| formula | space group | method | unit cell volume [Å³] | number of formula units Z |
|---|---|---|---|---|
| PbFI | P4/nmm | PBEsol | 157.1 | 2 |